Simulation summary

crystal	symmetry	case	theory	remark	result
InGeTe3	P21/m	-	MACE-MPA-0 (machine-learned potential)	doubtful: it relaxed to a cell whose proportions differ from the given one's by over 8%	bulk modulus 19 GPa
ZrRuTe	F-43m	+0.8% uniaxial strain along [111]	r²SCAN	-	volume 20.8 Å³/atom
tetragonal V2AuAl intermetallic	I4/mmm	-	r²SCAN	metallic, and in good metals electrons carry most of the heat	ratio of bulk modulus to shear modulus 2.58; v_l 4.87 km/s; shear wave velocity 2.46 km/s; v_m 2.76 km/s; T_Debye 334 K; theoretical minimum κ_L 0.90 W m-1 K-1
monoclinic cesium lithium cerium selenide (Cs2Li2CeSe4)	C2/m	-	r2SCAN+rVV10 shifted to the HSE06 gap	-	principal refractive index at 589 nm (axis inclined 7° to c) 2.34; refractive index at 589 nm nearly normal to the bc plane 2.69; n_b(589 nm) 2.75